Calculations on Sr3Ga2Ge3 (space group Cmcm) with r2SCAN meta-GGA yield a plasma frequency ω_p of 1.79 eV, a root mean square (RMS) electron velocity on the Fermi surface of 3.95 ×10⁵ m/s, an electrical resistivity times electron MFP of 64.2 ×10⁻¹⁶ Ω m², a minimum unscreened plasma frequency of 1.29 eV, a Drude plasma energy (maximum over directions) of 2.11 eV and an electrical resistivity times electron mean free path (ρ·λ) for transport along the best axis of 45.9 ×10⁻¹⁶ Ω m².
With r2SCAN meta-GGA, we obtain for Sr8Pt2In (space group C2/m) a plasma frequency ω_p of 2.10 eV, a root mean square (RMS) electron velocity on the Fermi surface of 2.79 ×10⁵ m/s, an electrical resistivity times electron MFP of 33.9 ×10⁻¹⁶ Ω m², a minimum unscreened plasma frequency of 1.92 eV, a Drude plasma energy (maximum over directions) of 2.18 eV and an electrical resistivity times electron mean free path (ρ·λ) for transport along the best axis of 31.5 ×10⁻¹⁶ Ω m².
With r2SCAN meta-GGA, we obtain for Ti4Mo2Al3C3 (space group C2/c) a plasma frequency ω_p of 2.69 eV, a root mean square (RMS) electron velocity on the Fermi surface of 3.29 ×10⁵ m/s, an electrical resistivity times electron MFP of 24.1 ×10⁻¹⁶ Ω m², a minimum unscreened plasma frequency of 1.66 eV, a Drude plasma energy (maximum over directions) of 3.19 eV and an electrical resistivity times electron mean free path (ρ·λ) for transport along the best axis of 17.8 ×10⁻¹⁶ Ω m².
With r2SCAN meta-GGA, we obtain for Y3Mg3RhIr2 (space group P-62m) a plasma frequency ω_p of 3.28 eV, a root mean square (RMS) electron velocity on the Fermi surface of 4.26 ×10⁵ m/s, an electrical resistivity times electron MFP of 21.1 ×10⁻¹⁶ Ω m², a minimum unscreened plasma frequency of 3.23 eV, a Drude plasma energy (maximum over directions) of 3.37 eV and an electrical resistivity times electron mean free path (ρ·λ) for transport along the best axis of 20.5 ×10⁻¹⁶ Ω m².
Calculations on NiAl2Si (space group P-3m1) with r2SCAN meta-GGA yield a plasma frequency ω_p of 6.50 eV, a root mean square (RMS) electron velocity on the Fermi surface of 10.4 ×10⁵ m/s, an electrical resistivity times electron MFP of 12.2 ×10⁻¹⁶ Ω m², a minimum unscreened plasma frequency of 6.09 eV, a Drude plasma energy (maximum over directions) of 7.26 eV and an electrical resistivity times electron mean free path (ρ·λ) for transport along the best axis of 9.97 ×10⁻¹⁶ Ω m².
Calculations on La2MgIn9 (space group P4/mmm) with r2SCAN meta-GGA yield a plasma frequency ω_p of 4.71 eV, a root mean square (RMS) electron velocity on the Fermi surface of 7.00 ×10⁵ m/s, an electrical resistivity times electron MFP of 17.2 ×10⁻¹⁶ Ω m², a minimum unscreened plasma frequency of 4.02 eV, a Drude plasma energy (maximum over directions) of 5.02 eV and an electrical resistivity times electron mean free path (ρ·λ) for transport along the best axis of 15.9 ×10⁻¹⁶ Ω m².
With r2SCAN meta-GGA, we obtain for Ca2AgSn (space group Fm-3m) a plasma frequency ω_p of 4.11 eV, a root mean square (RMS) electron velocity on the Fermi surface of 5.67 ×10⁵ m/s and an electrical resistivity times electron MFP of 18.7 ×10⁻¹⁶ Ω m².
With r2SCAN meta-GGA, we obtain for TaNb3Ru4 (space group P4/mmm) a plasma frequency ω_p of 5.42 eV, a root mean square (RMS) electron velocity on the Fermi surface of 4.53 ×10⁵ m/s, an electrical resistivity times electron MFP of 8.36 ×10⁻¹⁶ Ω m², a minimum unscreened plasma frequency of 4.97 eV, a Drude plasma energy (maximum over directions) of 5.63 eV and an electrical resistivity times electron mean free path (ρ·λ) for transport along the best axis of 8.19 ×10⁻¹⁶ Ω m².